crystal; symmetry; method; remark; result
TlBiO2; R-3m; DFT-r2SCAN; -; "unit cell volume (hexagonal axes, Z = 3) 218.9 Å³; volume per atom 18.24 Å³"
AgLiB2S4; I-4, No. 82; DFT-r2SCAN; -; unit cell volume (Z = 2) 247.7 Å³
Pb2SSe; R-3m; RPBE; -; "unit cell volume (hexagonal axes) 358.6 Å³; number of formula units Z 3"
Sn3Pt2PdZr3; P3m1, No. 156; DFT-r2SCAN; -; "unit cell volume 194.0 Å³; number of formula units Z 1; volume per atom 21.55 Å³"
erbium oxyfluoride; Cmme, No. 67; r2SCAN-L; -; unit cell volume (12 atoms) 137.5 Å³
Sc6BN7; C2/m, No. 12; r2SCAN+rVV10; -; "unit cell volume 298.5 Å³; number of atoms in the cell 28"
HfNbSe4; P2/m; r2SCAN+D3(BJ); -; "unit cell volume (Z = 1) 140.2 Å³; volume per atom 23.37 Å³"
ZnCdTe2; R3m, No. 160; DFT-PBEsol; -; "unit cell volume (hexagonal axes) 372.1 Å³; number of formula units Z 3"
Al10WTi; P312, No. 149; DFT-r2SCAN; -; unit cell volume (12 atoms) 186.1 Å³
W7Nb; P4/mmm, No. 123; DFT-r2SCAN; -; "unit cell volume 128.9 Å³; number of atoms in the cell 8; volume per atom 16.11 Å³"
cuprous oxide; Pn-3m, No. 224; MACE-MPA-0+D3(BJ) (machine-learned potential); -; unit cell volume (6 atoms) 76.59 Å³
Bi3RhCa3; Cmcm, No. 63; DFT-r2SCAN; -; unit cell volume (112 atoms) 3418 Å³
TaMo2TiTe8; Pmm2, No. 25; rev-vdW-DF2; -; "unit cell volume 310.9 Å³; number of atoms in the cell 12"
Cr2Y2B3; C2/m, No. 12; PET-OMat-S (machine-learned potential); -; "unit cell volume 214.8 Å³; number of formula units Z 2"
Pt3BrCl5; P1; r2SCAN+rVV10; -; unit cell volume (9 atoms) 208.7 Å³
cinnabar (mercury sulfide); P3_221, No. 154; DFT (LDA); -; unit cell volume (Z = 3) 131.1 Å³
NbS2; Pa-3; GFN1-xTB (tight binding); doubtful: this method may have relaxed the cell to another structure than the given one; "unit cell volume (12 atoms) 205.1 Å³; volume per atom 17.09 Å³"
PbZrO3; P4mm; DFT (LDA); -; unit cell volume (Z = 1) 69.47 Å³
Tl3BO3; P63/m; DFT-PBEsol; -; "unit cell volume (Z = 2) 272.6 Å³; volume per atom 19.47 Å³"
La3Sb; Cmcm; DFT-r2SCAN; -; "unit cell volume (16 atoms) 563.8 Å³; volume per atom 35.24 Å³"
Au2SiS3; Cc, No. 9; DFT-r2SCAN; -; "unit cell volume 532.2 Å³; number of formula units Z 4"
Nb8Sc; I4/mmm, No. 139; DFT-HSE06; -; unit cell volume (18 atoms) 333.4 Å³
magnesium pyrosulfate; P-1, No. 2; DFT-r2SCAN; -; "unit cell volume 270.2 Å³; number of formula units Z 2"
AlLiSiSe4; I-4, No. 82; DFT-r2SCAN; -; "unit cell volume (14 atoms) 339.3 Å³; volume per atom 24.24 Å³"
RhSbSe; P2_13, No. 198; HSEsol; -; "unit cell volume 230.3 Å³; number of atoms in the cell 12"
Cd2SeTe; P-4m2; PET-MAD-S 1.6 (machine-learned potential); -; "unit cell volume 128.0 Å³; number of formula units Z 1"
Ga6Cd2ZnHf3; C2/m, No. 12; DFT-r2SCAN; -; unit cell volume (24 atoms) 416.6 Å³
ordered Ba0.5Ca0.5Se; R-3m, No. 166; N12-SX; -; "unit cell volume (hexagonal axes) 373.4 Å³; number of atoms in the cell 12"
Y2InN3; Immm; DFT-PBEsol; -; unit cell volume (12 atoms) 165.0 Å³
Sn4Ba8S15; Pca2_1, No. 29; r2SCAN+D3; -; "unit cell volume 6223 Å³; number of formula units Z 8"
Tc3HfB2; P6/mmm, No. 191; DFT-r2SCAN; -; "unit cell volume 77.70 Å³; number of atoms in the cell 6"
AlInSb2; Pmm2, No. 25; DFT (LDA); -; "unit cell volume 368.5 Å³; number of formula units Z 3"